First-principles data

Calculations on HfLiON (Pmmn) with hybrid DFT (HSE06) yield a volume of the unit cell of 250.8 Å³ and a number of atoms in the cell of 24.

Calculations on Rh3Ru (I4/mmm) with PET-OMat-S (machine-learned potential) yield a volume of the unit cell of 111.6 Å³ and a number of formula units Z of 2.